Simulation summary

DD-RSH-CAM gives rhombohedral N₃ScW [R3c, rhombohedral] (lattice fixed to that of YWN₃) a calculated smallest direct gap of 2.283 eV.